Simulation summary

* Ga5Zn2Ag5 (C2/m, no. 12): r2SCAN meta-GGA absorption cross section per particle volume (C_abs/V) for a small sphere immersed in water, 400 to 700 nm 9.7 μm²/μm³, absorption cross section per particle volume (C_abs/V) for a small sphere immersed in water, 700 to 1350 nm 2.3 μm²/μm³
* In3Zr4 (P6/mmm, no. 191): r2SCAN meta-GGA absorption cross section per particle volume (C_abs/V) for a small sphere immersed in water, 400 to 700 nm 16 μm²/μm³, absorption cross section per particle volume (C_abs/V) for a small sphere immersed in water, 700 to 1350 nm 5.4 μm²/μm³
* Mg3La2Ba (P4/mmm, no. 123): r2SCAN meta-GGA absorption cross section per particle volume (C_abs/V) for a small sphere immersed in water, 400 to 700 nm 24 μm²/μm³, absorption cross section per particle volume (C_abs/V) for a small sphere immersed in water, 700 to 1350 nm 6.3 μm²/μm³
* SnPdSb (P21/c, no. 14): r2SCAN meta-GGA absorption cross section per particle volume (C_abs/V) for a small sphere immersed in water, 400 to 700 nm 10 μm²/μm³, absorption cross section per particle volume (C_abs/V) for a small sphere immersed in water, 700 to 1350 nm 3.4 μm²/μm³
* SrHf3N4 (P63/mmc): r2SCAN meta-GGA absorption cross section per particle volume (C_abs/V) for a small sphere immersed in water, 400 to 700 nm 39 μm²/μm³, absorption cross section per particle volume (C_abs/V) for a small sphere immersed in water, 700 to 1350 nm 7.1 μm²/μm³
* LaRh2Al10 (Cmcm): r2SCAN meta-GGA absorption cross section per particle volume (C_abs/V) for a small sphere immersed in water, 400 to 700 nm 11 μm²/μm³, absorption cross section per particle volume (C_abs/V) for a small sphere immersed in water, 700 to 1350 nm 3.5 μm²/μm³
* Mo2Nb (Fmmm, no. 69): r2SCAN meta-GGA absorption cross section per particle volume (C_abs/V) for a small sphere immersed in water, 400 to 700 nm 10 μm²/μm³, absorption cross section per particle volume (C_abs/V) for a small sphere immersed in water, 700 to 1350 nm 3.6 μm²/μm³
* Ca3CuSi3 (C2/m): r2SCAN meta-GGA absorption cross section per particle volume (C_abs/V) for a small sphere immersed in water, 400 to 700 nm 11 μm²/μm³, absorption cross section per particle volume (C_abs/V) for a small sphere immersed in water, 700 to 1350 nm 6.1 μm²/μm³
* YTaB4 (P6/mmm): r2SCAN meta-GGA absorption cross section per particle volume (C_abs/V) for a small sphere immersed in water, 400 to 700 nm 14 μm²/μm³, absorption cross section per particle volume (C_abs/V) for a small sphere immersed in water, 700 to 1350 nm 5.0 μm²/μm³
* AlRuY (Pnma, no. 62): r2SCAN meta-GGA absorption cross section per particle volume (C_abs/V) for a small sphere immersed in water, 400 to 700 nm 15 μm²/μm³, absorption cross section per particle volume (C_abs/V) for a small sphere immersed in water, 700 to 1350 nm 3.6 μm²/μm³
* GaPtY2 (P4/mmm, no. 123): r2SCAN meta-GGA absorption cross section per particle volume (C_abs/V) for a small sphere immersed in water, 400 to 700 nm 18 μm²/μm³, absorption cross section per particle volume (C_abs/V) for a small sphere immersed in water, 700 to 1350 nm 7.8 μm²/μm³
* Al4Pt3La2Si (P-4m2, no. 115): r2SCAN meta-GGA absorption cross section per particle volume (C_abs/V) for a small sphere immersed in water, 400 to 700 nm 20 μm²/μm³, absorption cross section per particle volume (C_abs/V) for a small sphere immersed in water, 700 to 1350 nm 5.6 μm²/μm³